Compound	Symmetry	Case	Method	Result
Sm2Ti2O5S2	I4/mmm	S on O's site, site 2a at 0 0 0	r2SCAN with HSE06 band edges	number of singly occupied orbitals in the +1 charge state 1; number of singly occupied orbitals in the 0 charge state 0.00
AlTaO$_4$	#12	Ta vacancy	r2SCAN with HSE06 band edges	number of singly occupied orbitals in the -4 charge state 1; number of singly occupied orbitals in the -5 charge state 0.00